1. CsAsO3 (Pbcm): r²SCAN+rVV10 total magnetic moment 0.00 μB per formula unit
2. AuNi2Sn4 (R-3m): DFT-r2SCAN total spin moment 0.00 μB per formula unit
3. BaCoTe2O8 (C2/m): mTASK (remark: other calculations of this phase find no net moment) total magnetic moment per formula unit 3.0 μB
4. CN6NbTi6 (R3m): DFT-r2SCAN magnetic moment 0.00 μB/formula unit